Crystal, Space group, Functional, Result
BaAg2SiTe2S2, C2, r2SCAN+rVV10, average volume of silver atoms by Bader partitioning 21.9 Å³; average volume of barium atoms by Bader partitioning 27.1 Å³; average volume of silicon atoms by Bader partitioning 9.8 Å³; average volume of tellurium atoms by Bader partitioning 37.0 Å³; average volume of sulfur atoms by Bader partitioning 29.4 Å³
CaLa2Pd4Al3, #115, r²SCAN, average volume of calcium atoms by Bader partitioning 13.2 Å³; average volume of lanthanum atoms by Bader partitioning 23.4 Å³; average volume of palladium atoms by Bader partitioning 28.5 Å³; average volume of aluminum atoms by Bader partitioning 12.8 Å³
aurostibite (gold diantimonide), -, r²SCAN, average volume of gold atoms by Bader partitioning 24.0 Å³; average volume of antimony atoms by Bader partitioning 26.2 Å³
PdAu5Zn8, #82, r²SCAN, average volume of palladium atoms by Bader partitioning 19.0 Å³; average volume of gold atoms by Bader partitioning 21.8 Å³; average volume of zinc atoms by Bader partitioning 12.3 Å³
NpSb2, Cmce, r2SCAN+rVV10, average volume of neptunium atoms by Bader partitioning 23.0 Å³; average volume of antimony atoms by Bader partitioning 30.8 Å³
TaZnAl, #38, r²SCAN, average volume of tantalum atoms by Bader partitioning 18.0 Å³; average volume of zinc atoms by Bader partitioning 15.7 Å³
Li2C6H4O8S2·2H2O, #2, r2SCAN+rVV10, average volume of lithium atoms by Bader partitioning 3.1 Å³; average volume of hydrogen atoms by Bader partitioning 2.9 Å³; average volume of carbon atoms by Bader partitioning 10.3 Å³; average volume of oxygen atoms by Bader partitioning 16.0 Å³; average volume of sulfur atoms by Bader partitioning 5.0 Å³
ZrPtAuZn, #216, r²SCAN, average volume of zirconium atoms by Bader partitioning 12.6 Å³; average volume of platinum atoms by Bader partitioning 22.4 Å³; average volume of gold atoms by Bader partitioning 21.3 Å³; average volume of zinc atoms by Bader partitioning 12.5 Å³